Task: estimate the PBEsol+DMFT at 600 K, paramagnetic result for MnV2S3 [R-3c].
Answer: largest DMFT instantaneous local moment m_inst along the spin quantisation axis 4.72 μ_B, largest long-lived local moment along one axis in paramagnetic DMFT 4.68 μ_B and DMFT band gap in the paramagnetic phase 1.1 eV

Q: What does PBEsol+DMFT at 600 K, paramagnetic give for Mg3Cu2O5 [#12]?
A: The largest DMFT instantaneous local moment m_inst along the spin quantisation axis is 0.95 μ_B and the largest long-lived local moment along one axis in paramagnetic DMFT is 0.89 μ_B.